Calculated properties

| Formula | Symmetry | Functional | Result |
|---|---|---|---|
| orthorhombic HfFeH3 | Cmcm, No. 63 | r2SCAN shifted to the HSE06 gap | refractive index at long wavelengths 4.23; electronic permittivity 17.9; refractive index at 589 nm 4.12; birefringence at long wavelengths 0.523; birefringence at 589 nm 0.713; onset of direct absorption at 1 per μm 1.31 eV |
| trigonal CrTeBr | P3m1, No. 156 | r2SCAN+rVV10 shifted to the HSE06 gap | refractive index at long wavelengths 2.76; electronic permittivity 7.61; refractive index at 589 nm 3.33; birefringence at long wavelengths 0.352; birefringence at 589 nm 0.496; onset of direct absorption at 1 per μm 2.24 eV |
| monoclinic Ac3AuO6 | P2/m, No. 10 | r2SCAN shifted to the HSE06 gap | refractive index at long wavelengths 2.09; electronic permittivity 4.38; refractive index at 589 nm 2.15; birefringence at long wavelengths 0.202; birefringence at 589 nm 0.237; Abbe number 26 |
| trigonal WMo2Te2Se4 | P3m1, No. 156 | r2SCAN shifted to the HSE06 gap + spin-orbit coupling | refractive index at long wavelengths 3.69; electronic permittivity 13.6; refractive index at 589 nm 4.27; birefringence at long wavelengths 0.836; birefringence at 589 nm 1.158; onset of direct absorption at 1 per μm 1.26 eV |